Simulation summary

| Crystal | Symmetry | Theory | Result |
|---|---|---|---|
| Cu2SiS2Se | Imm2 | PBEsol | lowest Γ-point phonon frequency excluding acoustic modes (imaginary reported as negative) 70.46 cm-1; isotropic average of the lattice thermal conductivity tensor at 300 K 6.262 W/m-K; average κ_L at 300 K (isotopically pure) 6.331 W/m-K |
| Mn3GaC | Pm-3m | r2SCAN + SOC | local orbital moment on C for spin quantisation along the c axis -0.002 μ_B; local orbital moment on C for spin quantisation along the a axis 0.000 μ_B |
| GaO | Immm | r2SCAN | r2SCAN-calculated gap in the absence of spin-orbit effects 2.41 eV |
| CsWF6 | C2/c | r2SCAN+U | spacing between the uppermost valence band and the next one of like spin 0.00 eV |